First-principles data

Crystal & Space group & Method & Remark & LO(Γ) frequency [1/cm] \\
\hline
rock-salt LaS & Fm-3m & B3LYP & the same as its TO mode, since it is a metal in this method & 246 \\